DFT results

compound	space group	functional	remark	result	measured
ordered Ta$_{0.25}$Nb$_{0.75}$NO	#5	r2SCAN	-	crystallographic density D$_x$ 6.097 g/cm³; mean nearest-neighbor separation 1.941 Å; a 5.538 Å; lattice parameter b 10.29 Å; lattice parameter c 5.538 Å; conventional unit cell angle β 90.19 °	-
ordered Hf$_{0.75}$Zr$_{0.25}$N	#166	r2SCAN	-	crystallographic density D$_x$ 12.11 g/cm³; energy relative to the most stable decomposition products 43 meV/atom; atomisation energy per atom 7.39 eV per atom; density of states at the Fermi energy 0.29 per eV per atom	-
SrFeRhP2	I-4m2	r2SCAN	-	crystallographic density D$_x$ 5.65 g/cm³	-
CuBS$_2$	#14	r2SCAN+rVV10	-	crystallographic density D$_x$ 3.34 g/cm³; energy relative to the most stable decomposition products 125 meV/atom; atomisation energy per atom 4.49 eV per atom	-
La2IrGe	P21/m	r2SCAN	-	crystallographic density D$_x$ 8.69 g/cm³; energy relative to the most stable decomposition products 61 meV/atom; atomisation energy per atom 5.57 eV per atom; density of states at the Fermi energy 0.80 per eV per atom	-
glassy Si$_{14}$As$_{38}$Te$_{11}$Se$_{37}$	-	a learned potential	-	dens. 3.991 g/cm³; number density of atoms 31.758 atoms/nm³; mean coordination number ⟨r⟩ 2.678	-
MoW$_2$Co	#40	r2SCAN	-	crystallographic density D$_x$ 14.81 g/cm³; mean nearest-neighbor separation 2.514 Å; a 4.918 Å; lattice parameter b 6.903 Å; lattice parameter c 6.904 Å; Mo–neighbour distance averaged over the 14 closest atoms 2.845 Å	-
Fe$_3$Ir$_4$	#12	r2SCAN	-	crystallographic density D$_x$ 16.58 g/cm³; energy relative to the most stable decomposition products 68 meV/atom; atomisation energy per atom 6.18 eV per atom; density of states at the Fermi energy 0.65 per eV per atom	-
NiPdAu$_2$Sb$_8$	#139	r2SCAN	-	crystallographic density D$_x$ 8.579 g/cm³; mean nearest-neighbor separation 2.819 Å; a 6.642 Å; lattice parameter c 13.45 Å; avg. NN distance at the Sb site (10 neighbors) 3.157 Å	-
MnPdPt	Pmmm	r2SCAN	-	crystallographic density D$_x$ 13.32 g/cm³; atomisation energy per atom 4.86 eV per atom; density of states at the Fermi energy 0.412 per eV per atom	-
La$_7$GeP$_5$	#63	r2SCAN+rVV10	-	crystallographic density D$_x$ 5.29 g/cm³; energy relative to the most stable decomposition products -5 meV/atom; atomisation energy per atom 5.54 eV per atom; density of states at the Fermi energy 0.24 per eV per atom	-
HoPt$_8$	#139	r2SCAN	-	crystallographic density D$_x$ 19.86 g/cm³; energy relative to the most stable decomposition products 22 meV/atom; density of states at the Fermi energy 1.07 per eV per atom	-
CaY$_4$ReIr$_2$AlH$_{24}$	#160	r2SCAN	-	crystallographic density D$_x$ 5.06 g/cm³; energy relative to the most stable decomposition products 36 meV/atom; atomisation energy per atom 3.55 eV per atom	-
SrMnSb$_2$	#129	r2SCAN	-	crystallographic density D$_x$ 5.63 g/cm³; energy relative to the most stable decomposition products -31 meV/atom; atomisation energy per atom 3.28 eV per atom; density of states at the Fermi energy 0.16 per eV per atom	-
amorphous As15Se61Te24	-	r2SCAN+rVV10	-	dens. 4.723 g/cm³; Young modulus 15.464 GPa; mean coordination 2.243; bond length averaged over all bonds 2.509 Å	-
AgF$_3$	#12	r2SCAN+D3(BJ)	-	crystallographic density D$_x$ 4.780 g/cm³; mean nearest-neighbor separation 2.072 Å; a 5.852 Å; lattice parameter b 10.01 Å; lattice parameter c 4.362 Å; conventional unit cell angle β 116.3 °	-
NaSn6Ge24MoTe32	P1	r2SCAN+rVV10	-	crystallographic density D$_x$ 6.14 g/cm³; energy relative to the most stable decomposition products 50 meV/atom; atomisation energy per atom 3.31 eV per atom	-
Zr$_3$Zn$_2$O	#213	revTPSS	-	crystallographic density D$_x$ 7.34 g/cm³; density of states at the Fermi energy 0.79 per eV per atom	-
β-BiFeO3	Pnma	r2SCAN+U	-	crystallographic density D$_x$ 8.64 g/cm³	BiFeO3 (R3c): density = 8.37 g/cm³
Nb$_4$Mn$_6$NiBe	#164	PBEsol	-	crystallographic density D$_x$ 8.54 g/cm³; energy relative to the most stable decomposition products -3 meV/atom; density of states at the Fermi energy 0.57 per eV per atom	-
W$_3$TeS$_5$	#6	r2SCAN+rVV10	-	crystallographic density D$_x$ 7.86 g/cm³; energy relative to the most stable decomposition products 20 meV/atom; atomisation energy per atom 5.53 eV per atom	-
glassy 51.3Al$_2$O$_3$-16.8Li$_2$O-31.9SrO (mol%)	-	r2SCAN+rVV10	a learned potential made the glass	dens. 3.243 g/cm³; Young modulus 98.735 GPa; mean number of nearest neighbours around a cation 4.654; bond length averaged over all bonds 2.047 Å; energy of formation from the elements -3.105 eV per atom	-
BiScCl$_6$	#163	r2SCAN	-	crystallographic density D$_x$ 3.17 g/cm³; energy relative to the most stable decomposition products 1 meV/atom	-
Zn$_2$MnSnO$_6$	#163	r2SCAN+U+rVV10	-	crystallographic density D$_x$ 6.15 g/cm³	-
MnSi	#63	r2SCAN	-	crystallographic density D$_x$ 5.57 g/cm³; energy relative to the most stable decomposition products 132 meV/atom; atomisation energy per atom 4.15 eV per atom; density of states at the Fermi energy 0.53 per eV per atom	MnSi (P213): density = 5.9 g/cm³ (288 K)
TaMo$_2$	#65	r2SCAN	-	crystallographic density D$_x$ 12.62 g/cm³; mean nearest-neighbor separation 2.750 Å; a 4.534 Å; lattice parameter b 13.56 Å; lattice parameter c 3.194 Å; avg. NN distance at the Mo site (8 neighbors) 2.766 Å	-
glassy 90SiO$_2$·10MgO	-	r2SCAN+rVV10	a learned potential made the glass	dens. 2.353 g/cm³; Young modulus 75.690 GPa; mean number of nearest neighbours around a cation 4.024; bond length averaged over all bonds 1.661 Å; energy of formation from the elements -2.964 eV per atom	-
Y$_5$ScGa$_2$O$_2$	#38	r2SCAN	-	crystallographic density D$_x$ 5.372 g/cm³; mean nearest-neighbor separation 2.493 Å; a 9.198 Å; lattice parameter b 3.615 Å; lattice parameter c 12.29 Å; Y–neighbour distance averaged over the 2 closest atoms 2.444 Å	-
W$_4$CrFePtCu	#2	r2SCAN	-	crystallographic density D$_x$ 15.63 g/cm³; energy relative to the most stable decomposition products 91 meV/atom; density of states at the Fermi energy 0.50 per eV per atom	-
MnNi2	P4/mmm	r2SCAN	-	crystallographic density D$_x$ 8.37 g/cm³; energy relative to the most stable decomposition products 21 meV/atom; atomisation energy per atom 4.39 eV per atom; density of states at the Fermi energy 0.47 per eV per atom	-
Rb$_4$PbP$_2$Se$_8$	#72	r2SCAN+rVV10	-	crystallographic density D$_x$ 4.48 g/cm³	Rb4PbP2Se8 (orthorhombic): density = 4.39 g/cm³ (calculated from X-ray cell)
Mn$_7$As$_3$	#63	r2SCAN+rVV10	-	crystallographic density D$_x$ 6.79 g/cm³; energy relative to the most stable decomposition products 1 meV/atom; atomisation energy per atom 3.69 eV per atom; density of states at the Fermi energy 0.43 per eV per atom	-